Calculated properties

Crystal; Space group; Functional; Remark; Result
HgZnSe2O8; Pm; PW91; -; "cell volume 162.0 Å³; number of formula units Z 1"
SbCl3; Ama2; PBEsol+D3(BJ); -; "cell volume (Z = 4) 466.3 Å³; volume per atom 29.14 Å³"
RhCu; Pmmn; GGA-PBE; -; "cell volume (4 atoms) 53.00 Å³; volume per atom 13.25 Å³"
Ba3Nb2TiO9; P-3m1; HSE; -; "cell volume 198.9 Å³; number of formula units Z 1"
La2AsSe; C2/c; GGA-PBEsol; -; "cell volume 893.6 Å³; number of atoms in the cell 32; volume per atom 27.93 Å³"
LaPdTl; P-62m; r²SCAN; -; "cell volume 221.6 Å³; number of formula units Z 3"
tetragonal BaTiO3; -; GGA-PBEsol; -; cell volume (5 atoms) 63.30 Å³
CdInTeI; R3m; r²SCAN+rVV10; -; "cell volume (hexagonal axes) 453.7 Å³; number of atoms in the cell 12"
CaHgOS; P6_3mc; DFT-LDA; -; "cell volume 151.6 Å³; number of atoms in the cell 8; volume per atom 18.95 Å³"
ScHfP2; P4/mmm; r²SCAN+SOC; -; "cell volume (Z = 1) 72.67 Å³; volume per atom 18.17 Å³"
HfSn5N8; I-4; PET-OMat-S (machine-learned potential); -; "cell volume 436.4 Å³; number of atoms in the cell 28; volume per atom 15.59 Å³"
ordered InP0.4Sb0.6; R3m; GGA-PBEsol; -; "cell volume (hexagonal axes) 923.8 Å³; number of atoms in the cell 30"
Ta2TiAl9; Fmmm; r²SCAN-L; -; cell volume (Z = 4) 745.6 Å³
LiFeMnO4; Imma; GGA-PBE; -; "cell volume 279.0 Å³; number of atoms in the cell 28"
Fr2GeH6; Fm-3m; r²SCANh; -; cell volume (Z = 4) 677.9 Å³
Na5InSe2S2; P2_1; vdW-DF-cx; -; cell volume (20 atoms) 503.7 Å³
ZnZrSn5O13; C2/m; HSE; -; "cell volume 1005 Å³; number of formula units Z 4"
ScSbSe2Te; R3m; DFT-LDA; -; "cell volume (hexagonal axes) 385.3 Å³; number of atoms in the cell 15"
Ba4Mg2BiAsSb2; Pm; GGA-PBEsol; -; cell volume (10 atoms) 354.1 Å³
Mg4Pd; P4/nbm; GGA-PBE; -; "cell volume (Z = 2) 218.4 Å³; volume per atom 21.84 Å³"
YRhCoP2; I-4m2; r²SCAN; not the ground state; cell volume (10 atoms) 148.2 Å³
Nb2O5; Pmmn; HSE; -; cell volume (14 atoms) 194.7 Å³
HfTe2; Pa-3; r²SCAN; -; "cell volume (Z = 4) 357.3 Å³; volume per atom 29.78 Å³"
MoPd7; C2/m; r²SCAN; -; "cell volume 237.6 Å³; number of atoms in the cell 16"
rocksalt BaSe; Fm-3m; PET-OMat-S (machine-learned potential); -; "cell volume (Z = 4) 299.1 Å³; volume per atom 37.38 Å³"
Ni6MnO8; R-3m; GGA-PBE; -; "cell volume (hexagonal axes) 432.3 Å³; number of formula units Z 3"
GaAlPSb; P-4m2; GGA-PBEsol; -; "cell volume (8 atoms) 194.6 Å³; volume per atom 24.32 Å³"
Sr2EuAl; P4mm; SevenNet-0 (machine-learned potential); -; "cell volume 162.5 Å³; number of atoms in the cell 4"
LaMg6Al2; P4/mmm; PBEsol+D3(BJ); -; cell volume (Z = 1) 198.1 Å³
HfV3O8; Pmmm; GGA-PBEsol; -; cell volume (Z = 1) 125.0 Å³
RuNi4Al5; P4/mmm; SOGGA; -; "cell volume 120.2 Å³; number of formula units Z 1"
LaZnAlP2O; Pmn2_1; HSE; -; "cell volume 235.7 Å³; number of formula units Z 2"